Calculated properties

Within r2SCAN + SOC, MoCr2Ir5 intermetallic (space group Fmm2) is found to have a magnetocrystalline energy of 0.12 meV per magnetic atom.

Within r2SCAN + SOC, BaMn(SO4)2 (space group C2/m) is found to have a magnetocrystalline energy of 0.018 meV per magnetic atom.

Within r2SCAN + SOC, Sr2FeSbO6 (space group Fm-3m) is found to have a magnetocrystalline energy of -0.16 meV per magnetic atom.

Within r2SCAN + SOC, NaCa3RuO6 (space group R-3c) is found to have a magnetocrystalline energy of 0.14 meV per magnetic atom.

Within r2SCAN + SOC, Zr3Co2RuGa3 (space group P-62m) is found to have a magnetocrystalline energy of 0.22 meV per magnetic atom.